PBE+D3 run on cubic Co3O4 (remark: D3 may have made this false) finished: volume of the unit cell (56 atoms) = 523.0 Å³
r2SCAN+SOC run on C3 Hf2 Mo1 [C2/m] finished: volume of the unit cell (12 atoms) = 139.8 Å³, volume per atom = 11.65 Å³
PET-OMat-S (machine-learned potential) run on Ca1 Cd1 Pd1 [Pnma] finished: volume of the unit cell = 276.3 Å³, number of atoms in the cell = 12, volume per atom = 23.02 Å³
MACE-MPA-0 (machine-learned potential) run on O4 Pt3 Sr1 [Pm-3n] finished: volume of the unit cell = 207.2 Å³, number of formula units Z = 2
SevenNet-l3i5 (machine-learned potential) run on PtNi [R-3m] finished: volume of the unit cell (hexagonal axes, Z = 3) = 81.04 Å³
DFT-PBEsol run on Al3 As1 Sb2 [P63mc] finished: volume of the unit cell = 325.4 Å³, number of atoms in the cell = 12
r2SCAN+rVV10 run on K3Au3I8 [C2/c] finished: volume of the unit cell (56 atoms) = 2087 Å³
vdW-DF3-opt1 run on Nb3Mo2 [I4/mmm] finished: volume of the unit cell = 166.7 Å³, number of formula units Z = 2